IrO2 [Pa-3]
functional: DFT (r2SCAN)
orientation-averaged linear CTE (1000 K): 5.5 10⁻⁶/K
orientation-averaged linear CTE (1300 K): 5.5 10⁻⁶/K

Ba2O6TiZr [Fm-3m]
functional: DFT (r2SCAN)
orientation-averaged linear CTE (1000 K): 12.7 10⁻⁶/K
orientation-averaged linear CTE (1300 K): 12.8 10⁻⁶/K